{"compound": "CePdGa5", "space_group": "P4/mmm", "method": "DFT-r2SCAN", "palladium electric field gradient (V_zz) [×10²¹ V/m²]": -2.81, "Pd-site field-gradient asymmetry parameter": 0.00, "magnitude of the Pd quadrupole coupling constant [MHz]": 44.8, "highest nuclear quadrupole resonance frequency of palladium [MHz]": 13.4}